Crystal  Space group  Theory  Result
Tb$_2$OSeF$_2$  P6$_3$/m  r²SCAN  ab-plane effective electron mass 4.3 m0; electron effective mass along the c axis 1.1 m0
Ti11O18  P1  r²SCAN+U  electron effective mass at 17° from the normal to the ac plane 2.6 m0; effective mass of electrons at an angle of 8° to the normal of the (100) plane 3.3 m0; m$_e$* at 7° from c 3.9 m0
Nb$_3$SIBr$_6$  P3m1  r²SCAN+rVV10  ab-plane effective electron mass 10 m0; electron effective mass along the c axis 1.5 m0
Ni$_3$(SeO$_3$)$_3$·H$_2$O  P$\bar{1}$  r²SCAN+U  electron effective mass along a direction 13° from [11$\bar{1}$] 12 m0; electron effective mass along a direction 23° from [1$\bar{1}$0] 33 m0